Calculations on a substitutional Zr impurity at the Mg site in MgO (magnesium oxide) (#225) (Δμ at the growth limit of lowest defect ΔHf) with r2SCAN with HSE06 band edges yield a formation energy in the +2 charge state with the Fermi level at the valence band maximum of -6.89 eV, a formation energy in the +1 charge state with the Fermi level at the valence band maximum of -1.94 eV, a formation energy in the 0 charge state with the Fermi level at the valence band maximum of 3.95 eV and a formation energy in the -1 charge state with the Fermi level at the valence band maximum of 10.70 eV.
With r2SCAN+U, we obtain for In2MoSbO8 (Cmmm) a cv at 298 K of 0.390 J/g·K.
Calculations on ZnNi2Ga (P4/mmm) with LAK (remark: doubtful: it includes the strain energy of another functional's geometry) yield a ΔHf of -0.25 eV/atom.
Calculations on InAlB2N4 (Pm) with DD-RSH-CAM yield a computed band-gap energy of 3.92 eV.
Calculations on CMo3Zn3 (#227) with r²SCAN yield a colour parameter L* of 78, a CIELAB a* (+ red, − green) of 0.00, a b* of 0.00 and a CIE 1976 a,b chroma of 0.00.
With r2SCAN with HSE06 band edges, we obtain for Cr on Li's site in Li2GeO3 (Cmc21) (remark: further charges may be stable) an E(3+/2+) - E_VBM of 0.54 eV, an E_CBM - E(3+/2+) of 5.13 eV, an E(2+/+) - E_VBM of 2.77 eV, an E_CBM - E(2+/+) of 2.90 eV, an E(+/-) - E_VBM of 4.43 eV and an E_CBM - E(+/-) of 1.24 eV.
With r²SCAN, we obtain for Al2MnRu (#123) a bare intraband plasma frequency ħω_p of 3.20 eV, a lowest plasmon frequency of 20.12 eV, a solar absorptance at zero transmittance of 48 %, a T_vis of a 10 nm film of 21 % and a mean imaginary dielectric constant ε₂ due to interband transitions at wavelengths of 800 to 2500 nm of 21.
Calculations on Cu4PtY (#216) with r²SCAN (remark: metallic, and in good metals electrons carry most of the heat) yield a Pugh's ratio B/G of 2.91, a speed of longitudinal sound waves of 4.49 km s⁻¹, a shear-wave speed cs of 2.18 km s⁻¹, an average acoustic velocity of 2.45 km s⁻¹, a θD of 301 K and a minimum lattice contribution to the thermal conductivity of 0.84 W m⁻¹ K⁻¹.
With r2SCAN + SOC, we obtain for electrons in CsMgF3 (Pm-3m) a (PF/τ)_max (300 K) of 2.8 ×10¹⁰ W/(m K² s), a (PF/τ)_max (600 K) of 7.7 ×10¹⁰ W/(m K² s) and a (PF/τ)_max (900 K) of 14 ×10¹⁰ W/(m K² s).
Calculations on the (15-1) surface of SnSi9 (Cc) with r²SCAN (remark: may be polar) yield an E_surf of 1.48 J/m2.
Calculations on Au14BiCa3 (#156) with r²SCAN yield a volume per atom of 20.3 Å³ per atom.
Calculations on CrCsF6Rb2 (#2) with r2SCAN+U yield an absolute value of eQV_zz/h at the rubidium nucleus of 8.38 MHz, a highest Rb NQR frequency of 4.76 MHz, a main component Vzz of the EFG tensor at Cr of 0.159 ×10²¹ V/m², a η of the EFG at Cr of 0.68, an absolute value of eQV_zz/h at the chromium nucleus of 0.575 MHz and a highest Cr NQR frequency of 0.309 MHz.
With rVV10, we obtain for Co5SbTe2 (#139) a lowest zone-center optical phonon frequency (negative if imaginary) of 73.47 cm^-1.
With r²SCAN, we obtain for SrCa4Mg (Pmma) a maximum ρλ over the transport axes of 33.9 ×10⁻¹⁶ Ω m² and a current spin polarisation P of 4 %.
Calculations on Y5Pt2O12 (C2/m) with r²SCAN yield a mean force-constant self-term for Y of 202 N/m, a mean force-constant self-term for Pt of 759 N/m and a mean force-constant self-term for O of 193 N/m.
With r2SCAN+rVV10 with HSE06 band edges, we obtain for an AuSn(0001)/SrTiO3(110) stack (remark: this method failed a lab check: a barrier's change between two metals on one substrate) an electron barrier height of 0.141 eV and a hole barrier height of 3.19 eV.
With r2SCAN+U, we obtain for Bi2MnPdO6 (R3) a main component Vzz of the EFG tensor at Mn of 0.88 ×10²¹ V/m², a η of the EFG at Mn of 0.00, an absolute value of eQV_zz/h at the manganese nucleus of 7.01 MHz and a highest Mn NQR frequency of 2.10 MHz.
With r2SCAN+U+rVV10, we obtain for Ti2VO4 (Fdd2) a bulk modulus B0 of 181 GPa.
With r²SCAN, we obtain for Au2CrPd6 (#136) a main component Vzz of the EFG tensor at Cr of -2.69 ×10²¹ V/m², a η of the EFG at Cr of 0.34, an absolute value of eQV_zz/h at the chromium nucleus of 9.75 MHz and a highest Cr NQR frequency of 4.97 MHz.
Calculations on B2 MnRh (biaxially strained by +1.6% in the (110) plane) with HSE yield a lowest zone-center optical phonon frequency (negative if imaginary) of 198.1 cm^-1.
Calculations on Hf2Zn2Sn (Cmmm) with r²SCAN yield a reflectance at a wavelength of 450 nm of 51 %, a reflectance at a wavelength of 550 nm of 52 %, a reflectance at a wavelength of 633 nm of 57 % and a reflectance at a wavelength of 650 nm of 57 %.
With sX-LDA, we obtain for AuCsSe2 (#127) a computed band-gap energy of 1.41 eV.
With r2SCAN+U+rVV10 shifted to the HSE06 gap, we obtain for NaBiCoCl6 (P-31c) an ordinary refractive index at 589 nm of 1.99 and a refractive index at 589 nm for light polarized along c of 1.91.
Calculations on La3Ir2Pt2Ge4 (Immm) with r²SCAN yield a bare intraband plasma frequency ħω_p of 2.77 eV, an unscreened plasma energy (minimum over polarisation directions) of 2.25 eV, a lowest plasmon frequency of 13.30 eV, a solar absorptance at zero transmittance of 52 %, a T_vis of a 10 nm film of 35 % and a hyperbolic bandwidth of 0.00 eV.
With r2SCAN+rVV10, we obtain for Li2Rb2Se4Ti (#132) an avg. Bader charge (Rb) of 0.82 e, an avg. Bader charge (Li) of 0.87 e, an avg. Bader charge (Ti) of 1.64 e and an avg. Bader charge (Se) of -1.26 e.
With a fit to the RPA's screening (on r2SCAN's bands), we obtain for Rb2GeF6 (rubidium hexafluorogermanate) (#9) a screening parameter of 1.38 Å⁻¹.
With r²SCAN, we obtain for CuGeTa (#62) an optical absorption per unit volume of a small spherical particle in water between 400 and 700 nm of 13 μm²/μm³ and an optical absorption per unit volume of a small spherical particle in water between 700 and 1350 nm of 5.1 μm²/μm³.
With r²SCAN, we obtain for Cu3Ge4MgSr2 (#115) an interband part of Im ε(ω) at a photon energy of 3 eV of 10 and an interband part of Im ε(ω) at a photon energy of 5 eV of 7.3.
With r2SCAN+rVV10, we obtain for BaCu2Te2 (#62) a ΔHf of -0.87 eV/atom.
Calculations on BaCa4Se5 (#12) with r2SCAN+rVV10 yield a G of 32.2 GPa, a Young's modulus of elasticity of 79.4 GPa, a Poisson's coefficient ν of 0.23, a calculated density of 4.14 g/cm³, a K of 49.7 GPa and a universal anisotropy of 0.50.
With r2SCAN+rVV10, we obtain for monolayer GaTe on Co(10-10) an unrelaxed work of separation W_sep of 1.038 J/m2, an interfacial spacing of 2.257 Å, a contact work function of 4.819 eV and a shift of the vacuum level caused by the 2D overlayer of -0.650 eV.
With r²SCAN, we obtain for Pb3SiZr5 (#193) a resistivity ρ at 300 K of 63.7 micro-ohm cm.